Simulation summary

- half-Heusler YPdSb (111) surface, terminated by half a plane of Y over Pd, from the bulk band edges: DFT-r2SCAN surface ionization potential (IP) 2.28 eV
- amorphous Ge37Ga13S37.5Te12.5: a learned potential ρ_mass 4.108 g/cm^3, atomic number density 38.711 atoms/nm³, mean number of nearest neighbours per atom 3.133
- tetragonal Sr₃Ta₂O₂N₄ (I4/mmm): DFT-HSE06 calculated minimum direct band gap 0.20 eV, calculated E_g (with SOC) 0.19 eV, calculated smallest direct gap including spin–orbit coupling (SOC) 0.19 eV
- crystalline VWN₂/a-ZrO₂: r2SCAN with HSE06 band edges (remark: a learned potential made the glass; doubtful) hole Schottky barrier 4.177 eV
- Sr3Au2Al7 (R-3m): DFT-r2SCAN ratio of absorption cross-section to particle volume for a small sphere suspended in water at wavelengths of 400 to 700 nm 18 μm²/μm³, ratio of absorption cross-section to particle volume for a small sphere suspended in water at wavelengths of 700 to 1350 nm 5.0 μm²/μm³
- hexagonal PuH3 (P63/mmc), (10-10) surface, ending in half a plane of H over PuH2, from the bulk band edges: DFT-r2SCAN surface ionization potential (IP) 3.97 eV
- monoclinic La₅Ru₂ (C2/c): r2SCAN with the coupling to phonons r2SCAN electronic specific heat coefficient γ, including any spin-orbit correction 28.09 mJ/(mol K²)
- BaNbO3 (P63/mmc), holes: r2SCAN + spin-orbit coupling (remark: The undoped crystal's own electrons and holes change the coefficient by 10 μV/K or more up to 10¹⁹ per cm³ at 300 K, up to 10²⁰ at 600 K and up to 10²⁰ at 900 K, and the second set's often at heavier doping and lower temperature too. Those values hang on the gap, and on giving electrons and holes the same relaxation time. r2SCAN usually makes a gap too narrow. HSE06 gives these bands a gap of 0.84 eV) S (600 K, doping 1e+18 cm⁻³) 56 μV/K, S (600 K, doping 1e+19 cm⁻³) 71 μV/K, S (600 K, doping 1e+20 cm⁻³) 161 μV/K, S (600 K, doping 1e+21 cm⁻³) 88 μV/K
- orthorhombic CaSi₂B₂O₈ (Pnma), neutral Ca monovacancy, Ca-rich growth conditions: DFT-r2SCAN E_f (unrelaxed) 12.42 eV, total magnetic moment change ΔM 2 Bohr magnetons
- triclinic Sb₁₇S₂₇ (001) surface (P1), terminated by 0.5 S (out of 3 S) over Sb: r2SCAN+rVV10 WF 4.66 eV
- orthorhombic CsGd₂Ag₃Se₅ (Cmcm): r2SCAN+rVV10 and PBEsol frequency of the strongest IR mode 136 cm⁻¹, integrated IR intensity (strongest peak) 440 km/mol, total infrared intensity 1859 km/mol, highest LO frequency of the IR-active modes 189 cm⁻¹
- LiRh6Si4 (P-6m2): DFT-PBEsol lowest optical phonon frequency at Γ (imaginary shown as negative) 118.5 cm⁻¹, ρ_ph(300 K) in the ab plane 41.52 micro-ohm cm, phonon contribution to the c-axis resistivity at 300 K 21.47 micro-ohm cm, electron-phonon coupling constant λ 0.276, electron mean free path (EMFP) at 300 K 8.845 nm